{"compound": "LaSnSb", "space_group": "Cmcm", "method": "r2SCAN+rVV10", "CIE L*": 81, "color coordinate a*": -2, "CIELAB yellow-blue coordinate b*": 6, "CIELAB chroma C*": 6}
{"compound": "hexagonal ZrO", "space_group": "P-62m", "method": "r2SCAN meta-GGA", "CIE L*": 81, "color coordinate a*": -6, "CIELAB yellow-blue coordinate b*": 7, "CIELAB chroma C*": 9}
{"compound": "V₄InC₂P", "space_group": "#187", "method": "r2SCAN meta-GGA", "CIE L*": 77, "color coordinate a*": 0.00, "CIELAB yellow-blue coordinate b*": 3, "CIELAB chroma C*": 3}
{"compound": "Ta6GaAl", "space_group": "R-3", "method": "r2SCAN meta-GGA", "CIE L*": 81, "color coordinate a*": -3, "CIELAB yellow-blue coordinate b*": 4, "CIELAB chroma C*": 5}
{"compound": "HfTiBi₄", "space_group": "#97", "method": "r2SCAN+rVV10", "CIE L*": 81, "color coordinate a*": 0.00, "CIELAB yellow-blue coordinate b*": 0.00, "CIELAB chroma C*": 0.00}
{"compound": "TaP", "space_group": "#109", "method": "r2SCAN meta-GGA", "CIE L*": 74, "color coordinate a*": 0.00, "CIELAB yellow-blue coordinate b*": 1, "CIELAB chroma C*": 1}
{"compound": "La₂IrZn", "space_group": "#11", "method": "r2SCAN meta-GGA", "CIE L*": 74, "color coordinate a*": 5, "CIELAB yellow-blue coordinate b*": 3, "CIELAB chroma C*": 6}
{"compound": "Zr₂FeCo", "space_group": "#123", "method": "r2SCAN meta-GGA", "CIE L*": 77, "color coordinate a*": 1, "CIELAB yellow-blue coordinate b*": 2, "CIELAB chroma C*": 3}
{"compound": "Au₄Al₂Sn", "space_group": "#166", "method": "r2SCAN meta-GGA", "CIE L*": 92, "color coordinate a*": -2, "CIELAB yellow-blue coordinate b*": 1, "CIELAB chroma C*": 2}
{"compound": "Pd", "space_group": "R-3m", "method": "r2SCAN meta-GGA", "CIE L*": 86, "color coordinate a*": 1, "CIELAB yellow-blue coordinate b*": 1, "CIELAB chroma C*": 1}
{"compound": "BaOs₄Sb₁₂ skutterudite", "method": "r2SCAN meta-GGA", "CIE L*": 76, "color coordinate a*": 0.00, "CIELAB yellow-blue coordinate b*": -1, "CIELAB chroma C*": 1}
{"compound": "CaCu₂Au₄", "space_group": "#139", "method": "r2SCAN meta-GGA", "CIE L*": 83, "color coordinate a*": 2, "CIELAB yellow-blue coordinate b*": 6, "CIELAB chroma C*": 6}
{"compound": "Ta₆Nb₂Au", "space_group": "#12", "method": "r2SCAN meta-GGA", "CIE L*": 83, "color coordinate a*": 1, "CIELAB yellow-blue coordinate b*": 8, "CIELAB chroma C*": 8}
{"compound": "Cr₄MnAl", "space_group": "#123", "method": "r2SCAN meta-GGA", "CIE L*": 75, "color coordinate a*": 0.00, "CIELAB yellow-blue coordinate b*": -1, "CIELAB chroma C*": 1}
{"compound": "ScTi₂Ir₉", "space_group": "#123", "method": "r2SCAN meta-GGA", "CIE L*": 81, "color coordinate a*": -2, "CIELAB yellow-blue coordinate b*": -4, "CIELAB chroma C*": 5}
{"compound": "half-Heusler NiZnSb", "method": "r2SCAN meta-GGA", "CIE L*": 71, "color coordinate a*": 3, "CIELAB yellow-blue coordinate b*": -17, "CIELAB chroma C*": 17}
{"compound": "Mo₁₂Al₃Si", "space_group": "#47", "method": "r2SCAN meta-GGA", "CIE L*": 81, "color coordinate a*": -1, "CIELAB yellow-blue coordinate b*": 2, "CIELAB chroma C*": 3}
{"compound": "La₂NiAg", "space_group": "#123", "method": "r2SCAN meta-GGA", "CIE L*": 78, "color coordinate a*": -4, "CIELAB yellow-blue coordinate b*": 6, "CIELAB chroma C*": 8}
{"compound": "Hf2ZrB6", "space_group": "P6/mmm", "method": "r2SCAN meta-GGA", "CIE L*": 77, "color coordinate a*": 1, "CIELAB yellow-blue coordinate b*": 1, "CIELAB chroma C*": 1}
{"compound": "half-Heusler TiIrSn", "method": "r2SCAN meta-GGA", "CIE L*": 80, "color coordinate a*": -4, "CIELAB yellow-blue coordinate b*": 6, "CIELAB chroma C*": 8}
{"compound": "YRh₄Sn₃", "space_group": "#166", "method": "r2SCAN meta-GGA", "CIE L*": 73, "color coordinate a*": -1, "CIELAB yellow-blue coordinate b*": -1, "CIELAB chroma C*": 2}
{"compound": "BaSrSi₂", "space_group": "#26", "method": "r2SCAN meta-GGA", "CIE L*": 66, "color coordinate a*": 11, "CIELAB yellow-blue coordinate b*": -9, "CIELAB chroma C*": 14}
{"compound": "Ca₂Ag₄ZnGa₃", "space_group": "#115", "method": "r2SCAN meta-GGA", "CIE L*": 91, "color coordinate a*": -1, "CIELAB yellow-blue coordinate b*": 6, "CIELAB chroma C*": 6}
{"compound": "MgPd2Sn2", "space_group": "Pmmn", "method": "r2SCAN meta-GGA", "CIE L*": 83, "color coordinate a*": -2, "CIELAB yellow-blue coordinate b*": 11, "CIELAB chroma C*": 11}